First-principles data

| Compound | Space group | Functional | Electronic heat capacity coefficient γ [mJ/(mol K²)] |
|---|---|---|---|
| La3Ru2Ge3 | #12 | PBEsol+DMFT | 11.840 |
| Zr4MoIr3 | #139 | PBEsol+DMFT | 8.400 |